DFT results

Crystal	Space group	Functional	Remark	Result
CsCl-type IrGa	No. 221	r2SCAN + spin-orbit coupling	The undoped crystal's own electrons and holes change the coefficient by 10 μV/K or more up to 10²¹ per cm³ at 300 K, up to 10²¹ at 600 K and up to 10²¹ at 900 K, and the second set's often at heavier doping and lower temperature too. Those values, of which some even have their sign reversed, hang on the overlap, and on giving electrons and holes the same relaxation time	Seebeck coefficient S (undoped, DOS scattering, 300 K) 14 μV/K; Seebeck coefficient S (undoped, DOS scattering, 600 K) 32 μV/K; Seebeck coefficient S (undoped, DOS scattering, 900 K) 47 μV/K
Ca3TeS2	P-3m1	HSE06 + spin-orbit coupling	-	Seebeck coefficient S (undoped, DOS scattering, 900 K) -50 μV/K
gamma-MoC	No. 187	r2SCAN + spin-orbit coupling	The undoped crystal's own electrons and holes change the coefficient by 10 μV/K or more up to 10²¹ per cm³ at 300 K, up to 10²¹ at 600 K and up to 10²¹ at 900 K, and the second set's often at heavier doping and lower temperature too. Those values hang on the overlap, and on giving electrons and holes the same relaxation time. r2SCAN can close a real gap. HSE06 gives these bands no gap	Seebeck coefficient S (undoped, DOS scattering, 300 K) 0 μV/K; Seebeck coefficient S (undoped, DOS scattering, 600 K) 1 μV/K; Seebeck coefficient S (undoped, DOS scattering, 900 K) 1 μV/K
CoSb2	Pnnm	HSE06 + spin-orbit coupling	-	Seebeck coefficient S (undoped, DOS scattering, 300 K) -15 μV/K; Seebeck coefficient S (undoped, DOS scattering, 600 K) -23 μV/K; Seebeck coefficient S (undoped, DOS scattering, 900 K) -26 μV/K
In2GeS	No. 122	r2SCAN + spin-orbit coupling	The undoped crystal's own electrons and holes change the coefficient by 10 μV/K or more up to 10¹⁹ per cm³ at 600 K and up to 10²⁰ at 900 K, and the second set's often at heavier doping and lower temperature too. Those values, of which some even have their sign reversed, hang on the gap, and on giving electrons and holes the same relaxation time. r2SCAN usually makes a gap too narrow. HSE06 gives these bands a gap of 0.70 eV	Seebeck coefficient S (undoped, DOS scattering, 300 K) -550 μV/K; Seebeck coefficient S (undoped, DOS scattering, 600 K) -217 μV/K; Seebeck coefficient S (undoped, DOS scattering, 900 K) -124 μV/K
MgCd4O5	I4/m	HSE06 + spin-orbit coupling	-	Seebeck coefficient S (undoped, DOS scattering, 900 K) -679 μV/K
LaAsS	No. 62	r2SCAN + spin-orbit coupling	The undoped crystal's own electrons and holes change the coefficient by 10 μV/K or more up to 10¹⁸ per cm³ at 300 K, up to 10¹⁹ at 600 K and up to 10²⁰ at 900 K, and the second set's often at heavier doping and lower temperature too. Those values, of which some even have their sign reversed, hang on the gap, and on giving electrons and holes the same relaxation time. r2SCAN usually makes a gap too narrow. HSE06 gives these bands a gap of 0.10 eV	Seebeck coefficient S (undoped, DOS scattering, 300 K) -21 μV/K; Seebeck coefficient S (undoped, DOS scattering, 600 K) -30 μV/K; Seebeck coefficient S (undoped, DOS scattering, 900 K) -33 μV/K
thulium nickel arsenide (Tm2NiAs2)	No. 194	r2SCAN + spin-orbit coupling	The undoped crystal's own electrons and holes change the coefficient by 10 μV/K or more up to 10²¹ per cm³ at 300 K, up to 10²¹ at 600 K and up to 10²¹ at 900 K, and the second set's often at heavier doping and lower temperature too. Those values, of which some even have their sign reversed, hang on the overlap, and on giving electrons and holes the same relaxation time. r2SCAN can close a real gap. In the DFT code and without spin-orbit coupling, HSE06 gives these bands no gap	Seebeck coefficient S (undoped, DOS scattering, 300 K) 15 μV/K; Seebeck coefficient S (undoped, DOS scattering, 600 K) 15 μV/K; Seebeck coefficient S (undoped, DOS scattering, 900 K) 13 μV/K
BaZnSbF	No. 129	r2SCAN + spin-orbit coupling	The undoped crystal's own electrons and holes change the coefficient by 10 μV/K or more up to 10²⁰ per cm³ at 300 K, up to 10²⁰ at 600 K and up to 10²¹ at 900 K, and the second set's often at heavier doping and lower temperature too. Those values, of which some even have their sign reversed, hang on the overlap, and on giving electrons and holes the same relaxation time. r2SCAN can close a real gap	Seebeck coefficient S (undoped, DOS scattering, 300 K) -59 μV/K; Seebeck coefficient S (undoped, DOS scattering, 600 K) -91 μV/K; Seebeck coefficient S (undoped, DOS scattering, 900 K) -94 μV/K
Cu2ZnSnS4	P-42m	HSE06 + spin-orbit coupling	-	Seebeck coefficient S (undoped, DOS scattering, 600 K) -813 μV/K; Seebeck coefficient S (undoped, DOS scattering, 900 K) -554 μV/K
BaCu2O4	I41/a	r2SCAN + spin-orbit coupling	The undoped crystal's own electrons and holes change the coefficient by 10 μV/K or more up to 10¹⁸ per cm³ at 600 K and up to 10²⁰ at 900 K, and the second set's often at heavier doping and lower temperature too. Those values hang on the gap, and on giving electrons and holes the same relaxation time. r2SCAN usually makes a gap too narrow. HSE06 gives these bands a gap of 2.22 eV; The holes are so heavy that they may hop rather than move in bands, which the calculation assumes	Seebeck coefficient S (undoped, DOS scattering, 600 K) -299 μV/K; Seebeck coefficient S (undoped, DOS scattering, 900 K) -322 μV/K
thallium holmium sulfide (TlHoS2)	No. 166	r2SCAN + spin-orbit coupling	-	Seebeck coefficient S (undoped, DOS scattering, 900 K) 859 μV/K
lead niobium sulfide (PbNb3S6)	No. 193	r2SCAN + spin-orbit coupling	The undoped crystal's own electrons and holes change the coefficient by 10 μV/K or more up to 10²¹ per cm³ at 300 K, up to 10²¹ at 600 K and up to 10²¹ at 900 K, and the second set's often at heavier doping and lower temperature too. Those values hang on the overlap, and on giving electrons and holes the same relaxation time. r2SCAN can close a real gap. HSE06 gives these bands no gap	Seebeck coefficient S (undoped, DOS scattering, 300 K) 2 μV/K; Seebeck coefficient S (undoped, DOS scattering, 600 K) 2 μV/K
Ag2SnTe2S	No. 36	HSE06 + spin-orbit coupling	-	Seebeck coefficient S (undoped, DOS scattering, 300 K) -830 μV/K; Seebeck coefficient S (undoped, DOS scattering, 600 K) -393 μV/K; Seebeck coefficient S (undoped, DOS scattering, 900 K) -256 μV/K
sodium samarium telluride (NaSmTe2)	No. 166	r2SCAN + spin-orbit coupling	The undoped crystal's own electrons and holes change the coefficient by 10 μV/K or more up to 10¹⁸ per cm³ at 900 K, and the second set's often at heavier doping and lower temperature too. Those values hang on the gap, and on giving electrons and holes the same relaxation time. r2SCAN usually makes a gap too narrow. In the DFT code and without spin-orbit coupling, HSE06 gives these bands a gap of 1.72 eV	Seebeck coefficient S (undoped, DOS scattering, 600 K) 303 μV/K; Seebeck coefficient S (undoped, DOS scattering, 900 K) 115 μV/K
Sr3BN3	No. 123	r2SCAN + spin-orbit coupling	The undoped crystal's own electrons and holes change the coefficient by 10 μV/K or more up to 10¹⁸ per cm³ at 900 K, and the second set's often at heavier doping and lower temperature too. Those values hang on the gap, and on giving electrons and holes the same relaxation time. r2SCAN usually makes a gap too narrow. HSE06 gives these bands a gap of 1.30 eV	Seebeck coefficient S (undoped, DOS scattering, 600 K) -708 μV/K; Seebeck coefficient S (undoped, DOS scattering, 900 K) -481 μV/K
AgPdO2	P2/m	HSE06 + spin-orbit coupling	-	Seebeck coefficient S (undoped, DOS scattering, 600 K) -802 μV/K; Seebeck coefficient S (undoped, DOS scattering, 900 K) -602 μV/K
Cd2Si2As3P	No. 5	r2SCAN + spin-orbit coupling	-	Seebeck coefficient S (undoped, DOS scattering, 900 K) -556 μV/K
Cu3TaTe2Se2	Cmm2	r2SCAN + spin-orbit coupling	-	Seebeck coefficient S (undoped, DOS scattering, 900 K) 631 μV/K
BaCaMgAsP	No. 36	HSE06 + spin-orbit coupling	-	Seebeck coefficient S (undoped, DOS scattering, 600 K) -538 μV/K; Seebeck coefficient S (undoped, DOS scattering, 900 K) -430 μV/K
SrAgSF	No. 129	r2SCAN + spin-orbit coupling	-	Seebeck coefficient S (undoped, DOS scattering, 900 K) -917 μV/K
strontium vanadium oxide (SrV2O6)	No. 162	r2SCAN + spin-orbit coupling	-	Seebeck coefficient S (undoped, DOS scattering, 900 K) -467 μV/K
BaSrMgSb2	Cmc21	r2SCAN + spin-orbit coupling	The undoped crystal's own electrons and holes change the coefficient by 10 μV/K or more up to 10¹⁸ per cm³ at 900 K, and the second set's often at heavier doping and lower temperature too. Those values hang on the gap, and on giving electrons and holes the same relaxation time. r2SCAN usually makes a gap too narrow. HSE06 gives these bands a gap of 0.86 eV	Seebeck coefficient S (undoped, DOS scattering, 600 K) -275 μV/K; Seebeck coefficient S (undoped, DOS scattering, 900 K) -254 μV/K
dysprosium gold germanide (DyAuGe)	No. 186	r2SCAN + spin-orbit coupling	The undoped crystal's own electrons and holes change the coefficient by 10 μV/K or more up to 10²⁰ per cm³ at 300 K, up to 10²⁰ at 600 K and up to 10²⁰ at 900 K, and the second set's often at heavier doping and lower temperature too. Those values, of which some even have their sign reversed, hang on the overlap, and on giving electrons and holes the same relaxation time. r2SCAN can close a real gap. In the DFT code and without spin-orbit coupling, HSE06 gives these bands no gap	Seebeck coefficient S (undoped, DOS scattering, 300 K) 99 μV/K; Seebeck coefficient S (undoped, DOS scattering, 600 K) 57 μV/K; Seebeck coefficient S (undoped, DOS scattering, 900 K) 42 μV/K